GFN1-xTB (tight binding) run on α-gallium nitride, -2% (0001) biaxial strain finished: energy relative to the unstrained cell = 7.234 meV/atom, mean in-plane stress, positive in tension = -4.610 GPa